DFT results

Formula	Symmetry	Functional	Result
Pd7Ta	I4/mmm	GFN1-xTB (tight binding)	unit-cell volume (Z = 2) 242.7 Å³; volume per atom 15.17 Å³
Mg4NiGdGe2	R-3m	MACE-MPA-0 (machine-learned potential)	unit-cell volume (hexagonal axes) 532.2 Å³; number of atoms in the cell 24; volume per atom 22.17 Å³
NdCsO2	R-3m	r²SCAN	unit-cell volume (hexagonal axes) 240.6 Å³; number of atoms in the cell 12
ordered Hf0.2Zr0.8	Immm	GGA-PBEsol	unit-cell volume (10 atoms) 220.2 Å³; volume per atom 22.02 Å³
Au4H4SeS3	Cm	rVV10	unit-cell volume 462.6 Å³; number of formula units Z 2
calcium zirconium selenide (CaZrSe3)	Cmcm	r²SCAN	unit-cell volume (Z = 4) 494.8 Å³; volume per atom 24.74 Å³
Zn5CuPt2	I4/mmm	r²SCAN	unit-cell volume 219.1 Å³; number of formula units Z 2
Mg5Se4Te	I-4m2	GGA-PBE	unit-cell volume 566.5 Å³; number of formula units Z 2
barite-type potassium tetrafluoroborate	-	r²SCAN	unit-cell volume (24 atoms) 322.1 Å³
Ti3ScO6	I213	r2SCAN+U+rVV10	unit-cell volume 892.8 Å³; number of formula units Z 8
T1-phase sodium niobate	Cmcm	GGA-PBE	unit-cell volume (Z = 8) 485.2 Å³; volume per atom 12.13 Å³
beryllium silicon nitride (BeSiN2)	P3m1	r²SCAN	unit-cell volume 33.69 Å³; number of formula units Z 1